DFT results

[HSE06] MnV4S8 (space group C2/m, monoclinic): calculated band gap = 1.10 eV
[r²SCAN+rVV10] SnBrCl (space group Pnma, orthorhombic), (0 0 1) face, terminated by Br over Sn, from the bulk band edges: surface ionization energy = 6.76 eV